Computed values

Compound  Space group  Method  Result
tetragonal VNi  P4/mmm  SOGGA11  unit cell volume (2 atoms) 25.41 Å³; volume per atom 12.70 Å³
trigonal Hf2SSe2Te  P3m1  vdW-DF3-opt2  unit cell volume 151.3 Å³; number of formula units Z 1
SnPb4Se5  R-3m  DFT (r2SCAN)  unit cell volume (hexagonal axes, Z = 3) 871.5 Å³
cubic Cs2AgPuCl6  Fm-3m  r2SCAN+U  unit cell volume 1284 Å³; number of formula units Z 4
Zn3In2O6  R3m  DFT (r2SCAN)  unit cell volume (hexagonal axes, 33 atoms) 419.8 Å³
trigonal CoNiAs2  P-3m1  DFT (PBE)  unit cell volume (4 atoms) 56.57 Å³
monoclinic Mg5YAg6  P2/m  PET-OMat-S (machine-learned potential)  unit cell volume 236.4 Å³; number of atoms in the cell 12; volume per atom 19.70 Å³
monoclinic MgCdZn2Se3S  Cm  PET-OMat-S (machine-learned potential)  unit cell volume (16 atoms) 400.7 Å³
Ag2CdGeTe2Se2  C2  r2SCAN+rVV10  unit cell volume 456.6 Å³; number of atoms in the cell 16
rhombohedral In3Al4Sb7  R3m  PET-OMAD-S (machine-learned potential)  unit cell volume (hexagonal axes, Z = 3) 1317 Å³
MgCdZn2SeTe3  Pm  WC  unit cell volume 237.8 Å³; number of formula units Z 1; volume per atom 29.73 Å³
trigonal Ga5B3N7P  P3m1  r2SCAN+rVV10  unit cell volume 166.4 Å³; number of atoms in the cell 16; volume per atom 10.40 Å³
monoclinic NiCo2(AsO4)2  P21/c  r2SCAN+U  unit cell volume 307.3 Å³; number of atoms in the cell 26
CuZnSe2  R3m  DFT (PBEsol)  unit cell volume (hexagonal axes, 24 atoms) 502.3 Å³
tetragonal MgLa2Al  P4/mmm  r2SCAN+rVV10  unit cell volume 116.9 Å³; number of formula units Z 1
Al6P4SbAs  Cm  GFN1-xTB (tight binding)  unit cell volume (Z = 2) 523.4 Å³